DFT results

r²SCAN+DMFT at 600 K with a fixed double counting, paramagnetic gives hexagonal TiNbMn₃Fe (space group P6₃mc, #186) (double counting: fixed, bands: r2scan, kelvin: 600) a paramagnet's gap by DMFT of 0.0 eV, a paramagnet's largest lasting local moment along one axis by DMFT of 0.53 μB and a largest instantaneous local moment along one axis by DMFT of 2.08 μB.
r2SCAN gives tetragonal Sr₂PtAg₃Sn₄ (space group P4̄m2, #115) an interband ε2 (3 eV) of 9.3 and an interband ε2 (5 eV) of 5.6.
r2SCAN gives Sr2CuF8 (space group P-1) an electron mass (at 2° from [1−10]) of 4.2 m_e.
r²SCAN+rVV10 gives monoclinic LaY₂P₃ (space group C2/m, #12) a volume of 24 Å³/atom.